DFT results

CdSc$_2$O$_4$ (Fd-3m) / PBE / volume of the conventional unit cell: 751.1 Å³ / number of formula units Z: 8